First-principles data

Compound	Symmetry	Functional	Net magnetic moment [μB per formula unit]
Cu2Ni5Cr	I4/mmm	LDA	1.30